stibnite Sb2S3 [Pnma] | r2SCAN+D3 (remark: of the electrons alone, at long wavelengths) | refractive index: 3.34 | birefringence: 0.909 [experimental value: refractive index = 4.49 (stibnite, at 589.3 nm, lower of two directional values), size of the birefringence = 0.37 (stibnite, single crystal, at 431 nm, difference of two measured principal indices)]